First-principles data

- TaMnRu6 (P4/mmm): GGA-PBEsol electronic density of states near the Fermi level (within about 0.2 eV) 1.059 states/eV per atom, spin polarization near the Fermi level 8.84 %, largest local magnetic moment (spin contribution) 1.697 μ_B
- NbRh (P2/m): r2SCAN meta-GGA electronic density of states near the Fermi level (within about 0.2 eV) 0.973 states/eV per atom
- SnCo2Pt5 (#139), keeping the Ni5Co2Sn lattice: DFT-LDA electronic density of states near the Fermi level (within about 0.2 eV) 0.773 states/eV per atom, spin polarization near the Fermi level -25.42 %, largest local magnetic moment (spin contribution) 1.329 μ_B
- Sn2Rh (#225), -2% equibiaxial strain in (001): r2SCAN+rVV10 electronic density of states near the Fermi level (within about 0.2 eV) 0.350 states/eV per atom, Fermi velocity averaged over the Fermi surface 8.831 10⁵ m/s, energy relative to the unstrained structure 8.295 meV/atom, avg. in-plane stress (+ = tension) -3.212 GPa
- GaRu2Y2 (#71): DFT-LDA electronic density of states near the Fermi level (within about 0.2 eV) 0.808 states/eV per atom
- Al3Cu5 (#65): HSE06 hybrid DFT electronic density of states near the Fermi level (within about 0.2 eV) 0.189 states/eV per atom
- Sn2La4O (#139): LAK (remark: doubtful: the average over energy may be far from the value at the Fermi level itself, and can even change the other way) electronic density of states near the Fermi level (within about 0.2 eV) 1.134 states/eV per atom
- Be2GeSiBi4 (#82): LDA+SOC electronic density of states near the Fermi level (within about 0.2 eV) 0.102 states/eV per atom
- Cr3N (P-6m2), on the lattice of Co3N: r2SCAN-L electronic density of states near the Fermi level (within about 0.2 eV) 1.263 states/eV per atom, Fermi velocity averaged over the Fermi surface 2.100 10⁵ m/s
- Y3Si2 (#166): LDA (VWN) electronic density of states near the Fermi level (within about 0.2 eV) 1.278 states/eV per atom
- rhodium (#166): optB88-vdW electronic density of states near the Fermi level (within about 0.2 eV) 1.608 states/eV per atom, Fermi velocity averaged over the Fermi surface 3.849 10⁵ m/s
- Pt4Co (#139), -1.6% equibiaxial strain in (001): GGA-PBEsol electronic density of states near the Fermi level (within about 0.2 eV) 1.297 states/eV per atom, spin polarization near the Fermi level -9.27 %, largest local magnetic moment (spin contribution) 1.913 μ_B, M_orb for the most magnetic atomic species 0.064 μ_B, avg. in-plane stress (+ = tension) -6.463 GPa